| Crystal | Space group | Case | Method | Remark | Result |
|---|---|---|---|---|---|
| NbIr2Cu | I4/mmm | Fe at the Cu position (Fe_Cu), dopant: Fe, 12.5% | HSE06 hybrid DFT | - | DOS near EF (about ±0.4 eV) 0.386 states/eV per atom; spin polarization around the Fermi energy -1.19 %; net spin magnetic moment per cell 3.679 μ_B; largest single-site spin moment (m_max) 3.425 μ_B |
| YNiSn | P31m | Al at the Sn position (Al_Sn), 1 in every 9 substituted | HSE06 hybrid DFT | - | DOS near EF (about ±0.4 eV) 0.346 states/eV per atom |
| Fe16IrAu | C2/m | - | EV93 | - | DOS near EF (about ±0.4 eV) 0.763 states/eV per atom; spin polarization around the Fermi energy -14.06 %; largest single-site spin moment (m_max) 2.580 μ_B |
| WTiMo2Te8 | Pmm2 | pressure: 1.5 GPa | LAK | - | DOS near EF (about ±0.4 eV) 0.386 states/eV per atom |
| Fe3Co2Ni5 | P3m1 | Zn substituting for Co (next to 6 Co and 6 Ni), 25% Zn | AM05 | - | DOS near EF (about ±0.4 eV) 1.276 states/eV per atom; spin polarization around the Fermi energy -30.44 %; net spin magnetic moment per cell 24.41 μ_B; largest single-site spin moment (m_max) 2.367 μ_B |
| Ni2PdCuIn8 | P422 | - | DFT (PBEsol) | - | DOS near EF (about ±0.4 eV) 0.453 states/eV per atom; C11 127.2 GPa; C12 73.79 GPa; C13 74.38 GPa; C33 110.6 GPa; vL (polycrystal) 3.714 km/s |
| BaSrGa2Al2 | P4mm | - | HSE06 hybrid DFT | - | DOS near EF (about ±0.4 eV) 0.230 states/eV per atom |
| Ti (titanium) | Im-3m | - | r2SCAN meta-GGA | - | DOS near EF (about ±0.4 eV) 2.179 states/eV per atom |
| Ta2TiCN2 | Ama2 | - | DFT (PBEsol) | - | DOS near EF (about ±0.4 eV) 0.399 states/eV per atom; G_VRH 130.4 GPa; E_Hill 338.7 GPa; Poisson's ratio νH in the Hill approximation 0.299; vL (polycrystal) 6.364 km/s; transverse elastic wave velocity in the polycrystal 3.409 km/s |
| In6N2P3Sb | Pm | Si at the P position (Si_P) (site 2 of 3), 1 in every 6 substituted | r2SCAN meta-GGA | - | DOS near EF (about ±0.4 eV) 0.175 states/eV per atom |
| NiAs-type aluminum arsenide | - | Re at the Al position (Re_Al), 1 in every 36 substituted | r2SCAN meta-GGA | doubtful | DOS near EF (about ±0.4 eV) 0.235 states/eV per atom |
| TiNb2N3 | P-6m2 | P at the N position (P_N) (next to 6 Nb), 1 in every 12 substituted | r²SCAN+D3(BJ)-ATM+SOC | - | DOS near EF (about ±0.4 eV) 0.413 states/eV per atom |
| MoFeGa | P-62m | Ti at the Mo position (Ti_Mo), 1 in every 9 substituted | r²SCAN+SOC | doubtful: the average over energy may be far from the value at the Fermi level itself, and can even change the other way | DOS near EF (about ±0.4 eV) 0.466 states/eV per atom |
| ZrPd14Sn | P4/mmm | neutral vacant Pd site (Va_Pd) (site 4 of 5), 32-atom simulation cell | r2SCAN meta-GGA | - | DOS near EF (about ±0.4 eV) 0.898 states/eV per atom |
| Y6As2P3Te | C2/m | in the La6As2P3Te lattice | r2SCAN meta-GGA | - | DOS near EF (about ±0.4 eV) 0.244 states/eV per atom; G_VRH 34.40 GPa; E_Hill 77.27 GPa; Poisson's ratio νH in the Hill approximation 0.123; vL (polycrystal) 4.345 km/s; transverse elastic wave velocity in the polycrystal 2.848 km/s |
| Cs2BiSbN2 | Cm | - | HSE06 hybrid DFT | doubtful: it relaxed to a cell whose proportions differ from the given one's by over 8% | DOS near EF (about ±0.4 eV) 0.581 states/eV per atom; mixing enthalpy with respect to C2/m CsBiN and C2/m CsSbN -1.369 meV per atom |
| Hf3Rh2NiInAl2 | Cm | neutral Rh vacancy, 27-atom cell | HSE06 hybrid DFT | - | DOS near EF (about ±0.4 eV) 0.376 states/eV per atom |
| Y3Zn2In | P4/mmm | - | DFT (PBEsol) | - | DOS near EF (about ±0.4 eV) 0.761 states/eV per atom |
| Zr4N3 | R3m | neutral vacant N site (Va_N) (site 1 of 3), 28-atom simulation cell | r2SCAN meta-GGA | - | DOS near EF (about ±0.4 eV) 0.482 states/eV per atom |
| W2Fe3P | P6_3/mmc | - | DFT (PBEsol) | - | DOS near EF (about ±0.4 eV) 1.235 states/eV per atom; spin polarization around the Fermi energy -24.93 %; largest single-site spin moment (m_max) 0.692 μ_B; spin-orbit-induced magnetic anisotropy energy (positive for an easy axis) -0.121 meV per atom; magnetocrystalline anisotropy energy density (positive for an easy axis) -1.665 MJ/m³; μ_orb of the most magnetic element 0.043 μ_B |
| Hf4ZnSn | P4/mmm | SL with (m, n) = (1, 1) | r2SCAN meta-GGA | - | DOS near EF (about ±0.4 eV) 0.565 states/eV per atom |
| Hf2CrN3 | P-3m1 | Fe at the Cr position (Fe_Cr), 1 in every 8 substituted | r2SCAN meta-GGA | - | DOS near EF (about ±0.4 eV) 0.265 states/eV per atom; spin polarization around the Fermi energy -29.06 %; net spin magnetic moment per cell 18.23 μ_B; largest single-site spin moment (m_max) 3.184 μ_B |
| VCoGe2 | P4/nmm | - | GAM | - | DOS near EF (about ±0.4 eV) 0.867 states/eV per atom |
| PdGa5 | I4/mcm | strained +2.25% in shear between [110] and [001] | DFT (PBEsol) | - | DOS near EF (about ±0.4 eV) 0.263 states/eV per atom; energy difference ΔE with respect to the unstrained lattice 0.887 meV per atom; tangential stress 0.727 GPa |